Simulation summary

orthorhombic SrLa2O4 (Cmcm) / DFT-PBEsol / volume of the unit cell 475.4 Å³ / number of formula units Z 4 / volume per atom 16.98 Å³